Calculations on ordered Cs2Si0.5Ge0.5S3 [#8] (external pressure of 4 GPa) with DD-r2SCANH yield a calculated smallest direct gap of 4.891 eV.